orthorhombic HgS₂Zn (Pmn2₁, #31)
functional: DFT-r2SCAN
remark: signs depend on the cell's orientation
electrons' part of the Pockels coefficient (r33): 3.11 pm/V
electrons' part of the Pockels coefficient (r51): -1.19 pm/V
electrons' part of the Pockels coefficient (r13): -1.15 pm/V
electrons' part of the Pockels coefficient (r23): -0.97 pm/V
electrons' part of the Pockels coefficient (r42): -1.02 pm/V

orthorhombic lithium thioantimonate(III) (Pna2₁, #33)
functional: DFT-r2SCAN
remark: signs depend on the cell's orientation
electrons' part of the Pockels coefficient (r33): -0.52 pm/V
electrons' part of the Pockels coefficient (r42): -0.29 pm/V
electrons' part of the Pockels coefficient (r13): 0.00 pm/V
electrons' part of the Pockels coefficient (r23): -0.32 pm/V
electrons' part of the Pockels coefficient (r51): 0.00 pm/V